Task: estimate the Meep, on r2SCAN result for Zr4AlN2 [Cmcm].
Answer: contrast of the mask's dense lines 96.1 % and mask's difference in best focus between two pitches 5.7 nm